DFT results

| compound | symmetry | system | theory | result | expt. |
|---|---|---|---|---|---|
| L21 AlCo2Ti (110) surface | - | 8.1 Å thick film | PBEsol+DMFT | electronic heat capacity coefficient γ 9.544 mJ/(mol K²) | - |
| Au3Pd3Zr2 | R32, rhombohedral | - | r2SCAN | energy above hull 38 meV/atom; cohesive energy 4.92 eV/atom; states at Fermi level 0.36 per eV per atom; unenhanced Sommerfeld coefficient 6.80 mJ/(mol K²); density 12.99 g/cm³; formation energy with spin-orbit coupling -0.684 eV/atom | - |
| Ga3RuZr3 | C2/m, monoclinic | - | r2SCAN | energy above hull 73 meV/atom; cohesive energy 5.20 eV/atom; states at Fermi level 0.65 per eV per atom; unenhanced Sommerfeld coefficient 10.64 mJ/(mol K²); density 7.52 g/cm³ | - |
| Th4YN5 | R-3m, rhombohedral | - | r²SCAN, quasi-harmonic to first order, at constant pressure, with the electrons' part, if any | heat capacity at constant pressure at 300 K by r2SCAN 227 J/(mol K) | - |
| Ti3AlC2 | P63/mmc | - | r²SCAN+DMFT at 600 K with a fixed double counting | magnetic ions' share of the states at the poorer edge of the gap by DMFT, taken as 0 if there is no gap or a wide band sets it 0.00 %; electronic heat capacity coefficient by DMFT 4.08 mJ/(mol K²) | Sommerfeld coefficient = 4.5 mJ/(mol K²) (MAX phase, low-temperature heat capacity) |
| Ir2Cr | Cmcm, orthorhombic | - | PBEsol+DMFT | electronic heat capacity coefficient γ 5.847 mJ/(mol K²) | - |
| Au2Pd6Fe | C2/m, monoclinic | - | r2SCAN | energy above hull 19 meV/atom; cohesive energy 4.12 eV/atom; states at Fermi level 0.56 per eV per atom; unenhanced Sommerfeld coefficient 11.88 mJ/(mol K²); density 13.17 g/cm³; formation energy with spin-orbit coupling -0.119 eV/atom | - |
| PtCo5Mn6 | Immm, orthorhombic | - | r2SCAN | energy above hull 70 meV/atom; cohesive energy 4.27 eV/atom; states at Fermi level 0.74 per eV per atom; unenhanced Sommerfeld coefficient 20.9 mJ/(mol K²); density 9.36 g/cm³; formation energy with spin-orbit coupling -0.214 eV/atom | - |